Task: estimate the r2SCAN result for CrO6Sn2 in P4_2/mnm, No. 136.
Answer: conventional cell volume 202.5 Å³, number of formula units Z 2 and volume per atom 11.25 Å³

Q: What does r2SCAN+rVV10 give for Ga4Ti2Y in I4/mmm, No. 139?
A: The conventional cell volume is 245.1 Å³ and the number of atoms in the cell is 14.

Task: estimate the AM05 result for HgMgO2 in P3m1, No. 156.
Answer: conventional cell volume 58.05 Å³ and number of atoms in the cell 4

Q: What does r2SCAN give for bismuth phosphide in C2/m, No. 12?
A: The conventional cell volume is 241.1 Å³ and the number of atoms in the cell is 8.

Task: estimate the PBEsol result for GaSc3N4 in Imm2.
Answer: conventional cell volume 203.0 Å³, number of formula units Z 2 and volume per atom 12.69 Å³

Q: What does SevenNet-l3i5 (machine-learned potential) give for Mn3NiN in Pm-3m?
A: The conventional cell volume (Z = 1) is 56.48 Å³ and the volume per atom is 11.30 Å³.

Task: estimate the PBE+D3 result for GeSiC2 in R3m.
Answer: conventional cell volume (hexagonal axes) 141.3 Å³, number of atoms in the cell 12 and volume per atom 11.77 Å³

Q: What does PBEsol give for IrLa4PdSn8 in Cm, No. 8?
A: The conventional cell volume is 733.8 Å³, the number of formula units Z is 2 and the volume per atom is 26.21 Å³.